Computed values

Sr4YSc7O16 (Pm), at 8 gigapascals | DFT-r2SCAN | first-shell Sc bond distance (max.): 2.166 angstrom | volumetric change: -4.707 %